Simulation summary

Crystal  Space group  Case  Theory  Remark  Result
Cu6Hg3As4S12  R3  Er_Hg defect, in the growth that favours it most  r2SCAN with HSE06 band edges  further charges may be stable  E_f(q = +1, E_F = E_VBM) 1.02 eV; E_f(q = -1, E_F = E_VBM) 2.92 eV
BaAg2GeSe4  I222  Sr_Ag defect, in the growth that favours it most  r2SCAN+rVV10 with HSE06 band edges  further charges may be stable  E_f(q = +1, E_F = E_VBM) 1.14 eV; E_f(q = -1, E_F = E_VBM) 2.71 eV
kermesite (Sb2OS2)  P-1  N on O's site, site 2i at 0.07 0.91 0.07, in the growth that favours it most  r2SCAN+rVV10 with HSE06 band edges  -  E_f(q = +2, E_F = E_VBM) 2.20 eV; E_f(q = 0, E_F = E_VBM) 2.94 eV; E_f(q = -1, E_F = E_VBM) 3.46 eV
K2Ge(IO3)6  R-3  N on O's site, site 18f at 0.08 0.16 0.1, in equilibrium with the phases into which the crystal would decompose  r2SCAN with HSE06 band edges  -  E_f(q = +3, E_F = E_VBM) 1.16 eV; E_f(q = +2, E_F = E_VBM) 2.32 eV; E_f(q = 0, E_F = E_VBM) 5.77 eV; E_f(q = -1, E_F = E_VBM) 7.60 eV
SrVO2(SeO3)F  Pbca  Ni on V's site, in the growth that favours it most  r2SCAN with HSE06 band edges  further charges may be stable  E_f(q = -3, E_F = E_VBM) 13.27 eV
Rb3GePSe7  P-1  Ge vacancy, in the growth that favours it most  r2SCAN+rVV10 with HSE06 band edges  further charges may be stable  E_f(q = 0, E_F = E_VBM) 0.94 eV; E_f(q = -1, E_F = E_VBM) 2.44 eV; E_f(q = -2, E_F = E_VBM) 3.90 eV
Ba2YTaO6  I4/m  F on O's site, site 8h at 0.24 0.29 0, in the growth that favours it most  r2SCAN with HSE06 band edges  further charges may be stable  E_f(q = +1, E_F = E_VBM) -3.39 eV; E_f(q = 0, E_F = E_VBM) 1.49 eV
Ag8GeS6  Pna21  V_S defect, site 4a at 0.12 0.27 -0.01, in the growth that favours it most  r2SCAN with HSE06 band edges  further charges may be stable  E_f(q = +2, E_F = E_VBM) -0.05 eV; E_f(q = 0, E_F = E_VBM) 0.53 eV
gallium nitride  -  W_i defect, in the growth that favours it most  r2SCAN with HSE06 band edges  further charges may be stable  E_f(q = +3, E_F = E_VBM) 4.09 eV; E_f(q = +2, E_F = E_VBM) 5.58 eV; E_f(q = +1, E_F = E_VBM) 8.10 eV
gallium(III) sulfide  Imm2  V_Ga defect, in the growth that favours it most  r2SCAN with HSE06 band edges  further charges may be stable  E_f(q = +1, E_F = E_VBM) 1.99 eV; E_f(q = -1, E_F = E_VBM) 2.12 eV; E_f(q = -2, E_F = E_VBM) 3.84 eV; E_f(q = -3, E_F = E_VBM) 5.33 eV
silver metasilicate  P212121  Al_Si defect, in equilibrium with the phases into which the crystal would decompose  r2SCAN with HSE06 band edges  further charges may be stable  E_f(q = -1, E_F = E_VBM) 1.71 eV
lithium hexafluorotantalate  R-3  V_F defect, in the growth that favours it most  r2SCAN with HSE06 band edges  -  E_f(q = +1, E_F = E_VBM) -4.90 eV; E_f(q = 0, E_F = E_VBM) 1.85 eV; E_f(q = -1, E_F = E_VBM) 10.58 eV
ordered Mg0.25Cd0.75S  P-43m  V_Cd defect, in the growth that favours it most  r2SCAN+rVV10 with HSE06 band edges  further charges may be stable  E_f(q = +4, E_F = E_VBM) 1.37 eV; E_f(q = +3, E_F = E_VBM) 1.39 eV; E_f(q = +2, E_F = E_VBM) 1.37 eV; E_f(q = 0, E_F = E_VBM) 2.96 eV; E_f(q = -1, E_F = E_VBM) 3.66 eV; E_f(q = -2, E_F = E_VBM) 5.19 eV
Mg2CdSeS2  Cmc21  N_Se defect, in the growth that favours it most  r2SCAN+rVV10 with HSE06 band edges  -  E_f(q = +3, E_F = E_VBM) 4.15 eV; E_f(q = +2, E_F = E_VBM) 3.47 eV; E_f(q = +1, E_F = E_VBM) 3.93 eV; E_f(q = 0, E_F = E_VBM) 3.35 eV; E_f(q = -1, E_F = E_VBM) 4.34 eV
tricalcium tungstate  R-3  Cl_O defect, site 18f at 0.03 0.19 0.4, in the growth that favours it most  r2SCAN with HSE06 band edges  further charges may be stable  E_f(q = +1, E_F = E_VBM) -2.06 eV; E_f(q = 0, E_F = E_VBM) 1.60 eV
hexagonal lithium phosphide  P63/mmc  Cu_Li defect, site 2b at 0 0 0.25, in the growth that favours it most  r2SCAN with HSE06 band edges  -  E_f(q = +2, E_F = E_VBM) 0.93 eV; E_f(q = +1, E_F = E_VBM) 0.33 eV; E_f(q = 0, E_F = E_VBM) 0.16 eV
Cu2HgSiTe3Se  Cm  F on Se's site, in the growth that favours it most  r2SCAN+rVV10 with HSE06 band edges  -  E_f(q = +1, E_F = E_VBM) 1.31 eV; E_f(q = 0, E_F = E_VBM) 2.01 eV; E_f(q = -1, E_F = E_VBM) 2.80 eV
columbite-type zinc metavanadate  -  Vac_O defect, site 8d at 0.08 0.12 0.6, in the growth that favours it most  r2SCAN with HSE06 band edges  further charges may be stable  E_f(q = +2, E_F = E_VBM) -3.41 eV; E_f(q = +1, E_F = E_VBM) -0.73 eV
silicon oxide phosphate  R-3  As_Si defect, site 6c at 0 0 0.18, in the growth that favours it most  r2SCAN with HSE06 band edges  -  E_f(q = +1, E_F = E_VBM) -2.26 eV; E_f(q = 0, E_F = E_VBM) 1.34 eV; E_f(q = -1, E_F = E_VBM) 5.45 eV
MgHg2S3  Cmc21  S on Hg's site, in the growth that favours it most  r2SCAN+rVV10 with HSE06 band edges  further charges may be stable  E_f(q = +3, E_F = E_VBM) 0.75 eV; E_f(q = +2, E_F = E_VBM) 0.52 eV; E_f(q = +1, E_F = E_VBM) 1.14 eV; E_f(q = 0, E_F = E_VBM) 1.83 eV; E_f(q = -1, E_F = E_VBM) 3.18 eV; E_f(q = -2, E_F = E_VBM) 4.36 eV
Ag2HgGeS4  I-42m  Hg_Ge defect, in the growth that favours it most  r2SCAN with HSE06 band edges  -  E_f(q = +2, E_F = E_VBM) 1.65 eV; E_f(q = +1, E_F = E_VBM) 1.04 eV; E_f(q = -1, E_F = E_VBM) 2.60 eV; E_f(q = -2, E_F = E_VBM) 3.11 eV
CaAl4S7  Pmn21  Al vacancy, site 4b at 0.25 0.84 0.73, in the growth that favours it most  r2SCAN with HSE06 band edges  -  E_f(q = +3, E_F = E_VBM) -0.68 eV; E_f(q = +2, E_F = E_VBM) -0.39 eV; E_f(q = +1, E_F = E_VBM) 0.36 eV; E_f(q = 0, E_F = E_VBM) 2.56 eV; E_f(q = -1, E_F = E_VBM) 4.00 eV; E_f(q = -2, E_F = E_VBM) 6.81 eV
ordered Mg0.8Cd0.2S  I-4m2  N_S defect, site 4f at 0 0.5 0.65, in the growth that favours it most  r2SCAN with HSE06 band edges  further charges may be stable  E_f(q = +3, E_F = E_VBM) 2.14 eV; E_f(q = +2, E_F = E_VBM) 2.26 eV; E_f(q = +1, E_F = E_VBM) 2.79 eV; E_f(q = 0, E_F = E_VBM) 3.28 eV; E_f(q = -1, E_F = E_VBM) 4.36 eV
ordered Mg0.5Hg0.5O  R-3m  Li_Hg defect, in equilibrium with the phases into which the crystal would decompose  r2SCAN with HSE06 band edges  further charges may be stable  E_f(q = +1, E_F = E_VBM) 3.23 eV; E_f(q = 0, E_F = E_VBM) 2.69 eV; E_f(q = -1, E_F = E_VBM) 3.85 eV
CaTe2O5  P21/c  La_Ca defect, in the growth that favours it most  r2SCAN with HSE06 band edges  -  E_f(q = +1, E_F = E_VBM) -2.31 eV; E_f(q = 0, E_F = E_VBM) 1.17 eV; E_f(q = -1, E_F = E_VBM) 4.91 eV
HgRh2Se4  Fd-3m  N_Se defect, in the growth that favours it most  r2SCAN with HSE06 band edges  -  E_f(q = +1, E_F = E_VBM) 3.58 eV; E_f(q = 0, E_F = E_VBM) 3.92 eV; E_f(q = -1, E_F = E_VBM) 4.33 eV
BeCN2  I-4m2  N_i defect, in equilibrium with the phases into which the crystal would decompose  r2SCAN with HSE06 band edges  -  E_f(q = +1, E_F = E_VBM) 4.14 eV; E_f(q = 0, E_F = E_VBM) 5.21 eV; E_f(q = -1, E_F = E_VBM) 7.09 eV; E_f(q = -2, E_F = E_VBM) 9.41 eV; E_f(q = -3, E_F = E_VBM) 13.77 eV
C4H6N8S2  P21/c  V_N defect, site 4e at 0.07 0.72 0.49, in equilibrium with the phases into which the crystal would decompose  r2SCAN+rVV10 with HSE06 band edges  further charges may be stable  E_f(q = +1, E_F = E_VBM) 1.54 eV; E_f(q = 0, E_F = E_VBM) 0.79 eV; E_f(q = -1, E_F = E_VBM) 4.71 eV
rhombohedral perovskite BiAlO3  -  Al-on-Bi antisite, in the growth that favours it most  r2SCAN with HSE06 band edges  further charges may be stable  E_f(q = 0, E_F = E_VBM) 2.79 eV; E_f(q = -1, E_F = E_VBM) 7.25 eV
Y6WO12  R-3  C_O defect, site 18f at 0.04 0.18 0.89, in the growth that favours it most  r2SCAN with HSE06 band edges  further charges may be stable  E_f(q = -2, E_F = E_VBM) 9.71 eV
Hg2CdS3  Cc  V_Hg defect, site 4a at 0 0.25 0.5, in the growth that favours it most  r2SCAN+rVV10 with HSE06 band edges  further charges may be stable  E_f(q = +4, E_F = E_VBM) 0.63 eV; E_f(q = +3, E_F = E_VBM) 0.98 eV; E_f(q = +2, E_F = E_VBM) 0.96 eV; E_f(q = +1, E_F = E_VBM) 1.48 eV; E_f(q = 0, E_F = E_VBM) 1.68 eV; E_f(q = -2, E_F = E_VBM) 2.94 eV
ilmenite-type MgSnO3  R-3  O vacancy, in the growth that favours it most  r2SCAN with HSE06 band edges  further charges may be stable  E_f(q = +2, E_F = E_VBM) -3.40 eV; E_f(q = +1, E_F = E_VBM) -0.96 eV; E_f(q = 0, E_F = E_VBM) 1.82 eV